First-principles data

Calculations on Sb2P3N7 (space group #113) with r²SCAN+rVV10 yield a volume of the unit cell of 279.8 Å³ and a number of atoms in the cell of 24.
Calculations on Ag2HfF6 (space group #136) with r2SCAN yield a volume of the unit cell of 300.2 Å³ and a number of atoms in the cell of 18.
Calculations on RuSi2 (space group #225) with PBE yield a volume of the unit cell (12 atoms) of 185.1 Å³.
With HSEsol, we obtain for CdIn2Se4 (space group P-42m) a volume of the unit cell of 197.3 Å³ and a number of atoms in the cell of 7.
Calculations on Sc2SeO (space group #166) with SOGGA yield a volume of the unit cell (hexagonal axes) of 177.8 Å³ and a number of formula units Z of 3.
With r2SCAN, we obtain for K2LiVO4 (space group #20) a volume of the unit cell (32 atoms) of 495.4 Å³ and a volume per atom of 15.48 Å³.
Calculations on Al2In (space group #12) with r2SCAN yield a volume of the unit cell (Z = 2) of 118.1 Å³.
With r2SCAN, we obtain for Pt3In2Se2 (space group #166) a volume of the unit cell (hexagonal axes, 21 atoms) of 419.4 Å³.
With PBE, we obtain for CaFeSi2O6 (space group #15) a volume of the unit cell (40 atoms) of 459.2 Å³ and a volume per atom of 11.48 Å³.
With r²SCAN+rVV10, we obtain for double perovskite La2MgZrO6 a volume of the unit cell of 262.6 Å³ and a number of atoms in the cell of 20.
Calculations on SrSO3 (space group #11) with TPSS yield a volume of the unit cell (10 atoms) of 144.6 Å³.
Calculations on LiAlSe2 (space group #122) with r2SCAN yield a volume of the unit cell of 370.1 Å³ and a number of atoms in the cell of 16.
With GFN1-xTB (tight binding), we obtain for AlB7P8 (space group #187) a volume of the unit cell (16 atoms) of 274.5 Å³.
Calculations on 2H-CuAlO2 (space group P63/mmc) with rigid-ion Morse (force field) yield a volume of the unit cell of 78.72 Å³ and a number of formula units Z of 2.
Calculations on Co3TlAl2 (space group #123) with PBEsol yield a volume of the unit cell of 76.24 Å³ and a number of formula units Z of 1.
With SCAN, we obtain for half-Heusler MgAuSn a volume of the unit cell of 260.1 Å³ and a number of formula units Z of 4.